Computed values

At the r²SCAN level, CaPdGaSn (space group R3m, no. 160) shows a number of electrons in occupied 4d states per Pd atom of 9.3, a mean energy of the filled palladium 4d states measured from the Fermi level of -3.43 eV, a number of electrons in occupied 4s states per Ga atom of 1.3, a mean energy of the filled gallium 4s states measured from the Fermi level of -6.24 eV, a number of electrons in occupied 4p states per Ga atom of 2.4 and a mean energy of the filled gallium 4p states measured from the Fermi level of -2.73 eV. At the r2SCAN+U level, Gd2V2O7 (space group Fd-3m, no. 227) shows a number of electrons in occupied 2p states per O atom of 4.9 and an occupied O 2p band centre relative to the VBM of -3.56 eV. According to r²SCAN, CaCuAgIn (space group F-43m, no. 216) has a number of electrons in occupied 5p states per In atom of 3.1 and a mean energy of the filled indium 5p states measured from the Fermi level of -2.23 eV. According to r²SCAN, Zr3ZnN (space group Cmcm, no. 63) has a number of electrons in occupied 4d states per Zr atom of 3.0, a mean energy of the filled zirconium 4d states measured from the Fermi level of -1.97 eV, a number of electrons in occupied 3d states per Zn atom of 9.9, a mean energy of the filled zinc 3d states measured from the Fermi level of -7.18 eV, a number of electrons in occupied 2p states per N atom of 4.1 and a mean energy of the filled nitrogen 2p states measured from the Fermi level of -4.87 eV. According to r²SCAN, BaFe2C2 (space group I4/mmm, no. 139) has a number of electrons in occupied 5p states per Ba atom of 5.9, a mean energy of the filled barium 5p states measured from the Fermi level of -14.06 eV, a number of electrons in occupied 3d states per Fe atom of 6.8, a mean energy of the filled iron 3d states measured from the Fermi level of -2.71 eV, a number of electrons in occupied 2p states per C atom of 3.5 and a mean energy of the filled carbon 2p states measured from the Fermi level of -4.20 eV. At the r²SCAN level, Ba3Pt2Ag2Zn4 (space group P-3m1, no. 164) shows a number of electrons in occupied 3d states per Zn atom of 10 and a mean energy of the filled zinc 3d states measured from the Fermi level of -7.51 eV. At the r²SCAN level, BaNi2As4 (space group Fddd, no. 70) shows a number of electrons in occupied 4p states per As atom of 3.7 and a mean energy of the filled arsenic 4p states measured from the Fermi level of -3.83 eV. At the r2SCAN+U level, low-temperature clinopyroxene LiVSi2O6 shows a number of electrons in occupied 3d states per V atom of 3.1, an occupied V 3d band centre relative to the VBM of -2.15 eV, a number of electrons in occupied 3p states per Si atom of 0.9, an occupied Si 3p band centre relative to the VBM of -6.28 eV, a number of electrons in occupied 2p states per O atom of 5.2 and an occupied O 2p band centre relative to the VBM of -4.47 eV. According to r²SCAN, FeNi4Cu3 (space group I4/mmm) has a number of electrons in occupied 3d states per Fe atom of 6.6, a mean energy of the filled iron 3d states measured from the Fermi level of -3.53 eV, a number of electrons in occupied 3d states per Ni atom of 8.9, a mean energy of the filled nickel 3d states measured from the Fermi level of -1.83 eV, a number of electrons in occupied 3d states per Cu atom of 9.7 and a mean energy of the filled copper 3d states measured from the Fermi level of -3.05 eV. According to r2SCAN+rVV10, hexagonal molybdenum ditelluride has a number of electrons in occupied 4d states per Mo atom of 5.4, an occupied Mo 4d band centre relative to the VBM of -2.31 eV, a number of electrons in occupied 5s states per Te atom of 1.8, an occupied Te 5s band centre relative to the VBM of -11.34 eV, a number of electrons in occupied 5p states per Te atom of 4.1 and an occupied Te 5p band centre relative to the VBM of -3.09 eV. At the r²SCAN level, Zn2InGa6 (space group P4/mmm, no. 123) shows a number of electrons in occupied 4s states per Ga atom of 1.2, a mean energy of the filled gallium 4s states measured from the Fermi level of -5.49 eV, a number of electrons in occupied 4p states per Ga atom of 2.0 and a mean energy of the filled gallium 4p states measured from the Fermi level of -4.26 eV. At the r²SCAN level, Sc5Zn2Sn (space group I4/mcm, no. 140) shows a number of electrons in occupied 5p states per Sn atom of 3.6 and a mean energy of the filled tin 5p states measured from the Fermi level of -2.33 eV. According to r2SCAN+rVV10, C11H7ClO3 (space group P-1) has a number of electrons in occupied 2p states per C atom of 2.6, an occupied C 2p band centre relative to the VBM of -5.11 eV, a number of electrons in occupied 1s states per H atom of 0.7, an occupied H 1s band centre relative to the VBM of -5.38 eV, a number of electrons in occupied 2p states per O atom of 4.5 and an occupied O 2p band centre relative to the VBM of -3.88 eV. At the r2SCAN+rVV10 level, Tl8SnO6 (space group R-3) shows a number of electrons in occupied 6s states per Tl atom of 1.6, an occupied Tl 6s band centre relative to the VBM of -4.06 eV, a number of electrons in occupied 6p states per Tl atom of 0.9, an occupied Tl 6p band centre relative to the VBM of -3.19 eV, a number of electrons in occupied 5s states per Sn atom of 0.7 and an occupied Sn 5s band centre relative to the VBM of -6.25 eV. According to r²SCAN, Sr3PtIn3Ge2 (space group P-62m, no. 189) has a number of electrons in occupied 5d states per Pt atom of 9.1, a mean energy of the filled platinum 5d states measured from the Fermi level of -2.84 eV, a number of electrons in occupied 5s states per In atom of 1.3, a mean energy of the filled indium 5s states measured from the Fermi level of -5.48 eV, a number of electrons in occupied 5p states per In atom of 2.3 and a mean energy of the filled indium 5p states measured from the Fermi level of -2.66 eV. According to r²SCAN, WRhPt3 (space group C2/c, no. 15) has a number of electrons in occupied 5d states per W atom of 4.7, a mean energy of the filled tungsten 5d states measured from the Fermi level of -3.62 eV, a number of electrons in occupied 4d states per Rh atom of 8.3, a mean energy of the filled rhodium 4d states measured from the Fermi level of -2.89 eV, a number of electrons in occupied 5d states per Pt atom of 8.9 and a mean energy of the filled platinum 5d states measured from the Fermi level of -3.97 eV.